## crystal of GaAs grown at anion share 0.7 and a temperature of 900 °C, with magnesium doping of 10^20.65 per cm³
VASP (PBEsol with hybrid band edges) results
log₁₀ of the valence-band hole concentration in cm⁻³: 19.39
log10 of the compensating charge density in e/cm³: 20.16
log10 of the solubility limit in cm⁻³: 19.03
dopant supersaturation: 0.370 eV